DFT results

At the r2SCAN meta-GGA level, the (20-1) face of monoclinic CuGa3Nd3 (C2/m, monoclinic) shows a surface energy σ of 0.78 J m⁻².

At the r2SCAN+rVV10 level, the (11-1) face of monoclinic Cs2Se4Si (C2/m, monoclinic) shows a surface energy σ of 0.21 J m⁻².

According to r2SCAN+rVV10, the (111) surface of LiSiB (F-43m) (remark: may be polar) has a surface energy σ of 2.04 J m⁻².

At the r2SCAN meta-GGA level, the (111) face of cubic In3O6Sc (Ia-3, cubic) shows a surface energy σ of 1.02 J m⁻².

According to r2SCAN meta-GGA, the (010) face of monoclinic LiSSb (P21/m, monoclinic) (slab thickness = 19.6 Å) (remark: doubtful: the cells may differ in a second way, such as a distortion that only some of them made, so their differences needn't come from the stated change) has a surface energy σ of 0.45 J m⁻².

At the r2SCAN+rVV10 level, the (210) surface of SrPt3Se4 (Pm-3n) shows a surface energy σ of 0.90 J m⁻².

According to r2SCAN meta-GGA, the (110) face of tetragonal Ga5V2 (P4/mbm, tetragonal) has a surface energy σ of 1.53 J m⁻².

At the PET-OMat-S (machine-learned potential) level, the (010) face of monoclinic IrNiY2 (P21/m, monoclinic) (slab thickness = 6.1 Å) shows a surface energy σ of 1.29 J m⁻².

According to r2SCAN meta-GGA, the (101) face of tetragonal CaHfO3 (P42mc, tetragonal) has a surface energy σ of 1.44 J m⁻².

At the r2SCAN+U level, the (100) face of monoclinic Ag3Bi2NaNi4O24V6 (C2/c, monoclinic) (remark: may be polar) shows a surface energy σ of 0.92 J m⁻².

At the r2SCAN+U+rVV10 level, the (10-14) face of molysite (Cl3Fe) (terminated by Cl over FeCl2) shows a surface energy σ of 0.24 J m⁻².

According to r2SCAN meta-GGA, the (0001) face of trigonal Cr2Zn (P-3m1, trigonal) has a surface energy σ of 1.85 J m⁻².

At the HSE06 hybrid DFT level, the (100) face of tetragonal Cd4Te5Zn (I-4, tetragonal) (slab thickness = 20.2 Å) shows a surface energy σ of 0.49 J m⁻².

At the r2SCAN meta-GGA level, the (11-20) face of hexagonal AlCaN7Si4 (P63mc, hexagonal) shows a surface energy σ of 2.21 J m⁻².

According to r2SCAN meta-GGA, the (010) surface of KNa2P3O9 (P-1) (ending in half a plane of O over K, half a plane of O and P) has a surface energy σ of 0.28 J m⁻².

At the r2SCAN meta-GGA level, the (210) face of C15 HfW2 shows a surface energy σ of 3.42 J m⁻².

According to r2SCAN meta-GGA, the (100) face of orthorhombic AgAuBa4O6 (Cmcm, orthorhombic) (terminated by O over O and 2 Ba) has a surface energy σ of 0.58 J m⁻².

According to r2SCAN+rVV10, the (24-61) surface of PtGe2S2 (R-3) has a surface energy σ of 0.96 J m⁻².

At the r2SCAN meta-GGA level, the (010) face of orthorhombic La2O5Pb (Pnma, orthorhombic) shows a surface energy σ of 0.85 J m⁻².

According to r2SCAN+rVV10, the (01-12) face of rhombohedral Br9Cs3Tb2 (R-3c, rhombohedral) has a surface energy σ of 0.16 J m⁻².

At the r2SCAN meta-GGA level, the (100) face of tetragonal AsIn2S (P4/mmm, tetragonal) shows a surface energy σ of 0.48 J m⁻².

At the r2SCAN meta-GGA level, the (110) face of cubic AuHfNi4 (F-43m, cubic) (treated as non-magnetic) shows a surface energy σ of 2.42 J m⁻².

At the r2SCAN+rVV10 level, the (10-11) surface of Ba3BiN (P63/mmc) (ending in half a plane of N over 2 Ba) shows a surface energy σ of 0.75 J m⁻².

At the N12 level, the (100) face of orthorhombic Ag5BaZn2 (Immm, orthorhombic) (slab thickness = 10.4 Å) (remark: doubtful: it includes the strain energy of another functional's geometry) shows a surface energy σ of 0.63 J m⁻².

At the HSE12 level, the (10-10) face of hexagonal AuMg3Pd2Sc3 (P-62m, hexagonal) (slab thickness = 12.4 Å) (remark: doubtful: it includes the strain energy of another functional's geometry) shows a surface energy σ of 1.24 J m⁻².

At the r2SCAN meta-GGA level, the (311) face of orthorhombic O6SrTa2 (Pbcn, orthorhombic) shows a surface energy σ of 0.98 J m⁻².

According to r2SCAN meta-GGA, the (010) face of monoclinic MgO4Te (P2/c, monoclinic) has a surface energy σ of 0.95 J m⁻².

At the PET-OMat-S (machine-learned potential) level, the (100) surface of Fe8Al2Si (C2/m) (5.0 Å film) shows a surface energy σ of 2.31 J m⁻².

At the r2SCAN meta-GGA level, the (001) face of γ-O3U (I41/amd, tetragonal) shows a surface energy σ of 0.56 J m⁻².

At the r2SCAN meta-GGA level, the (21-31) face of rhombohedral Cu3Mg2Rh (R-3m, rhombohedral) shows a surface energy σ of 1.53 J m⁻².

According to r2SCAN meta-GGA, the (110) face of tetragonal CdRb2Se4Si (I-42m, tetragonal) (remark: may be polar) has a surface energy σ of 0.87 J m⁻².

At the r2SCAN meta-GGA level, the (0001) face of rhombohedral LaSe5Sn3Tl (R3m, rhombohedral) (remark: may be polar) shows a surface energy σ of 0.59 J m⁻².